Simulation summary

## Tl2Hg2CdTe4 (C2)
DFT (PBEsol) results
net moment per formula unit: 0.00 μB

## Mo5O2F13 (Cmmm)
DFT (r2SCAN) results
net moment per formula unit: 0.00 μB

## rocksalt BaTe (Fm-3m)
DFT (r2SCAN) results
net moment per formula unit: 0.00 μB

## Ba3Ga3Ge2TaO14 (P321)
hybrid DFT (HSE06) results
net moment per formula unit: 0.00 μB

## Ce5C2Br9 (Pnma)
r2SCAN+U results
net moment per formula unit: 0.00 μB

## ZrCo4Si2 (zirconium cobalt silicide) (P4_2/mnm)
DFT (r2SCAN) results
net moment per formula unit: 5.83 μB

## Sr2BeO3 (strontium beryllium oxide) (C2/c)
DFT (r2SCAN) results
net moment per formula unit: 0.00 μB

## Sr2PtTiO6 (I4/m)
DFT (r2SCAN) results
net moment per formula unit: 0.00 μB

## CsCuSc2Se4 (cesium copper scandium selenide) (Cmcm)
r2SCAN+rVV10 results
net moment per formula unit: 0.00 μB

## Al3Cl (aluminum chloride) (P3m1)
r2SCAN+rVV10 results
net moment per formula unit: 0.00 μB

## CsHgCl3 (cesium mercury chloride) (P3_221)
r2SCAN+rVV10 results
net moment per formula unit: 0.00 μB

## Zr-Pd-In compound ZrPd3In2 (P-3m1)
r2SCAN+rVV10 results
net moment per formula unit: 0.00 μB

## AgVF5 (silver vanadium fluoride) (C2/c)
r2SCAN+U results
net moment per formula unit: 0.00 μB

## BaRu2P2 (barium ruthenium phosphide) (I4/mmm)
DFT (r2SCAN) results
net moment per formula unit: 0.00 μB

## tetragonal Mn3Ge (I4/mmm)
DFT (r2SCAN) results
net moment per formula unit: 1.17 μB

## FeCu4SeS3 (Cm)
DFT (r2SCAN) results
remark: another spin order may be lower
net moment per formula unit: 4.00 μB

## Cu4In3AlSe8 (P1)
r2SCAN+rVV10 results
net moment per formula unit: 0.00 μB

## Ba5SrC12O12N12 (R32)
r2SCAN+rVV10 results
net moment per formula unit: 0.00 μB

## α-ZrPt
DFT (r2SCAN) results
net moment per formula unit: 0.00 μB

## Ga2C (C2)
r2SCAN+rVV10 results
net moment per formula unit: 0.00 μB

## tetragonal GeO2
DFT (r2SCAN) results
net moment per formula unit: 0.00 μB

## TaVO5 (tantalum vanadium oxide) (Pnma)
DFT (r2SCAN) results
net moment per formula unit: 0.00 μB

## SrMn2Ge2O8 (P1)
DFT (r2SCAN) results
remark: another spin order may be lower
net moment per formula unit: 8.00 μB

## Zr2Fe3Ni (R-3m)
DFT (r2SCAN) results
net moment per formula unit: 0.00 μB

## Rh3Te4 (C2/m)
DFT (r2SCAN) results
net moment per formula unit: 0.00 μB

## Y-Zr-Fe-Al compound YZrFeAl3 (R3m)
DFT (PBEsol) results
remark: another spin order may be lower
net moment per formula unit: 1.50 μB

## Hf-Co-Pt compound Hf2Co2Pt (P4/mbm)
PBEsol+SOC results
net moment per formula unit: 0.80 μB

## CuTi2O5 (copper titanium oxide) (C2/c)
r2SCAN+U results
net moment per formula unit: 0.00 μB

## SnSe (tin selenide) (P6_3mc)
HSE06+D3 results
net moment per formula unit: 0.00 μB

## Fe-Co-Rh compound Fe6CoRh5 (Immm)
DFT (r2SCAN) results
net moment per formula unit: 26.78 μB

## BiRhRuO6 (P-31m)
r2SCAN+rVV10 results
remark: the magnetic order is undecided
net moment per formula unit: 1.00 μB

## Mn-Fe-Pt compound Mn2Fe3Pt3 (R-3m)
DFT (r2SCAN) results
remark: not the ground state
net moment per formula unit: 17.54 μB